| compound | symmetry | theory | result |
|---|---|---|---|
| orthorhombic diniobium carbide | Pnnm | MACE-MPA-0 (machine-learned potential) | unit-cell volume 84.17 Å³; number of atoms in the cell 6 |
| rhombohedral Hf2ZrCr2N5 | R3m | PBEsol | unit-cell volume (hexagonal axes) 309.2 Å³; number of atoms in the cell 30 |
| LiNbO3-type FeScO3 | - | r2SCAN+U | unit-cell volume (hexagonal axes, 30 atoms) 326.7 Å³ |
| cubic ordered Mg0.25Cd0.75Te | P-43m | HSEsol | unit-cell volume (8 atoms) 270.2 Å³ |
| rhombohedral Sn6SiGe3 | R3m | HSE06 | unit-cell volume (hexagonal axes) 889.4 Å³; number of formula units Z 3 |
| orthorhombic Al2SnO4 | Ama2 | HSEsol | unit-cell volume (28 atoms) 384.2 Å³; volume per atom 13.72 Å³ |
| tetragonal KN3 | I4/mcm | revPBE+D3 | unit-cell volume 272.2 Å³; number of formula units Z 4; volume per atom 17.01 Å³ |
| AgTaO3 | C2/c | PET-OMAD-S (machine-learned potential) | unit-cell volume (40 atoms) 629.5 Å³; volume per atom 15.74 Å³ |
| tetragonal PaSiSe | I4/mmm | r2SCAN | unit-cell volume 256.7 Å³; number of formula units Z 4 |
| tetragonal Sr3ZrTi2O9 | P4/mmm | SevenNet-l3i5 (machine-learned potential) | unit-cell volume (Z = 1) 197.8 Å³; volume per atom 13.18 Å³ |
| vacancy-ordered double perovskite cesium zirconium chloride | - | r2SCAN | unit-cell volume (Z = 4) 1161 Å³; volume per atom 32.24 Å³ |
| trigonal AgHgRhCl6 | P-31c | r2SCAN | unit-cell volume 421.6 Å³; number of atoms in the cell 18 |